When rhombohedral LaPTeY (R3m, no. 160) is calculated with r²SCAN+rVV10, the DOS at EF is 0.56 per eV per atom.

When Co16Si7Ta6 G phase is calculated with r2SCAN, the DOS at EF is 0.70 per eV per atom.

When tetragonal Ag2MnPd5 (I4/mmm, no. 139) is calculated with r2SCAN, the DOS at EF is 0.71 per eV per atom.

When tetragonal In4Ti2Zr (I4/mmm, no. 139) is calculated with r2SCAN, the DOS at EF is 0.68 per eV per atom.

We ran r2SCAN on tetragonal FeIn3Sc4 (P4/mmm, no. 123) and found that its DOS at EF is 0.55 per eV per atom.

We ran r2SCAN on tetragonal As4Ni3PdY2 (P-4m2, no. 115) and found that its DOS at EF is 0.36 per eV per atom.

We ran r2SCAN on tetragonal B2BeIr5Mg2 (P4/mbm, no. 127) and found that its DOS at EF is 0.35 per eV per atom.

When tetragonal AsGa3Pt4Sr2 (P-4m2, no. 115) is calculated with r2SCAN, the DOS at EF is 0.36 per eV per atom.

When LaNi6Zn6 (Immm) is calculated with r2SCAN, the DOS at EF is 0.48 per eV per atom.

We ran r2SCAN on trigonal IrLaO6Sr (P-31c, no. 163) and found that its DOS at EF is 0.47 per eV per atom.

When tetragonal Pt3SnY (I4mm, no. 107) is calculated with r2SCAN, the DOS at EF is 0.47 per eV per atom.

We ran r2SCAN on BaAgIn3 (Cmcm) and found that its DOS at EF is 0.42 per eV per atom.

We ran r²SCAN+rVV10 on monoclinic As4LaScY2 (P2/m, no. 10) and found that its DOS at EF is 0.082 per eV per atom.

We ran r2SCAN on tetragonal Pd6SbTi (P4/mmm, no. 123) and found that its DOS at EF is 0.48 per eV per atom.

When orthorhombic GaIn2La8 (Immm, no. 71) is calculated with r2SCAN, the DOS at EF is 1.09 per eV per atom.

We ran r2SCAN on TaNiPt6 (Fmmm) and found that its DOS at EF is 0.68 per eV per atom.